Simulation summary

- CaRu2GeC (Cmcm): DFT (r2SCAN) CIELAB lightness 72, CIE 1976 a* coordinate 2, b* value 0.00, chroma C* 3
- orthorhombic Au7Cu5Sn (Imm2): DFT (r2SCAN) CIELAB lightness 85, CIE 1976 a* coordinate 2, b* value 4, chroma C* 4
- MnCo4 (I4/m): DFT (r2SCAN) CIELAB lightness 81, CIE 1976 a* coordinate -1, b* value 2, chroma C* 2
- L21 Cu2GaSc: DFT (r2SCAN) CIELAB lightness 75, CIE 1976 a* coordinate -1, b* value 5, chroma C* 5
- trigonal Ag7Al4Mg (P-3m1): DFT (r2SCAN) CIELAB lightness 83, CIE 1976 a* coordinate 0.00, b* value -2, chroma C* 2
- cubic Cr5CuS8 (F-43m): DFT (r2SCAN) CIELAB lightness 63, CIE 1976 a* coordinate 1, b* value -2, chroma C* 3
- orthorhombic IrO4Rh (Cmmm): DFT (r2SCAN) CIELAB lightness 54, CIE 1976 a* coordinate 7, b* value -10, chroma C* 13
- tetragonal Al2IrNb (P4/mmm): DFT (r2SCAN) CIELAB lightness 77, CIE 1976 a* coordinate 3, b* value 0.00, chroma C* 3